chalcopyrite MgGeP2, pair: Ge Mg by a learned potential, in random cells that it relaxed and DFT didn't -> chemical ordering energy from an ML potential on its own optimized structures, without DFT reoptimization 118 meV/atom